Lu3C4 [P4/mmm]
functional: r²SCAN
cell volume: 95.06 Å³
number of formula units Z: 1

Ba3Zn3N4 [Pmmm, no. 47]
functional: r²SCAN
cell volume: 1614 Å³
number of atoms in the cell: 80

CsAg5Te3 [P4_2/mnm, no. 136]
functional: rev-vdW-DF2
cell volume: 977.0 Å³
number of formula units Z: 4

TiSe2 (titanium diselenide) [P6_3mc, no. 186]
functional: optB88-vdW
cell volume: 135.2 Å³
number of atoms in the cell: 6

LiTaN2 [R-3m, no. 166]
functional: PET-OMat-S (machine-learned potential)
cell volume (hexagonal axes, 12 atoms): 152.0 Å³
volume per atom: 12.66 Å³

TiO2 (titania) [C2/m, no. 12]
functional: r²SCAN
cell volume: 197.3 Å³
number of atoms in the cell: 18

V3O5F [C2/m]
functional: r2SCAN+U
cell volume (36 atoms): 366.1 Å³

Cr3Fe3C [Fd-3m, no. 227]
functional: PBE
cell volume (Z = 16): 1159 Å³

NbPdS3 [C2/m]
functional: r2SCAN+rVV10
cell volume: 398.8 Å³
number of formula units Z: 4

PbSnTe2 [P4/mmm, no. 123]
functional: r²SCAN
cell volume (4 atoms): 134.2 Å³

SrPtS [Pnma, no. 62]
functional: r2SCAN+rVV10
cell volume: 277.9 Å³
number of formula units Z: 4

MgAg2GeTe4 [P1, no. 1]
functional: HSE06
cell volume: 513.0 Å³
number of formula units Z: 2